First-principles data

With DFT (PBEsol), we obtain for anti-NiAs-type NbN (+2% biaxial strain parallel to (0001), zero out-of-plane strain) a mean nearest-neighbour distance of 2.221 Å, a shortest center-to-vertex distance in the Nb coordination polyhedron of 2.221 Å and a maximum first-shell bond length around niobium of 2.221 Å.

With DFT (PBEsol), we obtain for K2AuP in Cmcm (keeping the K2AgP lattice) a mean nearest-neighbour distance of 2.850 Å and a mean bond length between the Au site and its 2 nearest neighbours of 2.401 Å.